First-principles data

crystal  theory  shortest distance across [Å]
I41md NbAs(001) on Fm-3m TiC(100)  r2SCAN+rVV10  2.13